r2SCAN, quasi-harmonic to first order gives Be4SiO6 [C222] a mean linear thermal expansion coefficient at 300 K from r2SCAN of 4.8 ppm/°C, a r²SCAN mean coefficient of linear thermal expansion (CLTE) between 300 and 1000 K of 7.7 ppm/°C, a Grüneisen γ (300 K, r²SCAN) of 0.90 and a r2SCAN thermal pressure coefficient at 300 K of 2.51 MPa/K.